DFT results

According to r²SCAN+U, I6KTl2U (R3) has a specific heat at constant volume at 298 K of 0.171 J g⁻¹ K⁻¹.
At the r2SCAN meta-GGA level, ordered Mg$_{0.5}$Zn$_{0.5}$O (Pna2$_{1}$) shows a specific heat at constant volume at 298 K of 0.623 J g⁻¹ K⁻¹.
At the r2SCAN meta-GGA level, stillwellite-type BaBPO$_{5}$ shows a specific heat at constant volume at 298 K of 0.472 J g⁻¹ K⁻¹.
According to r²SCAN+rVV10, CuInSe$_{2}$ (I$\bar{4}$2m) has a specific heat at constant volume at 298 K of 0.283 J g⁻¹ K⁻¹.